Simulation summary

Zr-terminated CaZrO3(010) with a NiAl(110) overlayer by r²SCAN+rVV10 (remark: this method failed a lab check: a work of adhesion's change between two substrates) -> work of separation 1.28 J/m², work of adhesion (at most twice the metal's surface energy) 1.28 J/m², contact angle 111 degrees
Pmc2_1 ScAlN2(010) [wurtzite (10-10)] covered by F-43m InP(110) by r²SCAN+rVV10 -> work of separation 1.32 J/m², shortest distance across 2.21 Å, interface dipole 2.27 eV
Ia-3 Ho2O3(110) covered by Pnma YAlO3(100), coincidence cell 2 by r²SCAN+rVV10 -> work of separation 1.90 J/m², shortest distance across 2.18 Å, interface dipole 1.24 eV
P-421m AgYTe2(001) on P2/c ScTaO4(010) by r²SCAN+rVV10 -> work of separation 0.80 J/m², shortest distance across 2.34 Å, interface dipole 0.53 eV
P-3m1 Sb2Te(0001) covered by Fm-3m NbN(100) by r²SCAN+rVV10 -> work of separation 0.802 J/m², shortest distance across 2.89 Å, contact potential -1.27 eV
R-3c LaCuO3(01-12) on Pm-3m SrTiO3(100), fit 3 by r²SCAN+rVV10 (remark: this method failed a lab check: work of separation) -> work of separation 3.09 J/m²
Fm-3m CaO(100) covered by Fm-3m AgCl(100) by r²SCAN+rVV10 -> work of separation 0.601 J/m², shortest distance across 2.25 Å, interface dipole 0.941 eV
P4/nmm PrOBr(001) on I4/mmm Rb2CaH4(001) by r²SCAN+rVV10 -> work of separation 0.159 J/m², shortest distance across 3.47 Å, interface dipole 0.250 eV
Cm ScAl3N4(010) [wurtzite (11-20)] covered by P6_3mc AlN(11-20) by r²SCAN+rVV10 -> work of separation 4.63 J/m², shortest distance across 1.87 Å, interface dipole 0.89 eV
Fm-3m NaF(100) covered by Fm-3m LaBi(100) by r²SCAN+rVV10 (remark: this method failed a lab check: work of separation) -> work of separation 0.54 J/m²
Al(001) on ZrSi(210) (FeB structure) by r²SCAN+rVV10 -> work of separation 2.30 J/m², work of adhesion (at most twice the metal's surface energy) 2.30 J/m², contact angle 23 degrees, spacing 1.90 Å
Fd-3m YRh2(110) on C2/c Cu6Sn5(001) by r²SCAN+rVV10 -> work of separation 2.96 J/m², shortest distance across 2.47 Å, contact potential -0.33 eV
P6_3mc BeO(10-10) covered by Cmce Bi2TeO6(110) by r²SCAN+rVV10 -> work of separation 1.55 J/m², shortest distance across 1.61 Å, interface dipole -0.0890 eV
F-43m GaAs(111)B covered by Fm-3m Na2S(111) by r²SCAN+rVV10 -> work of separation 0.806 J/m², shortest distance across 2.22 Å, interface dipole -1.86 eV
R-3m Bi2Te2Se(0001) covered by Pm-3m PrB6(111) by r²SCAN+rVV10 (remark: this method failed a lab check: work of separation) -> work of separation 0.404 J/m²
polar orthorhombic hafnia-type ZrO2(110) with a Cr(110) overlayer by r²SCAN+rVV10 (remark: this method failed a lab check: a work of adhesion's change between two substrates) -> work of separation 2.23 J/m², work of adhesion (at most twice the metal's surface energy) 2.23 J/m², contact angle 107 degrees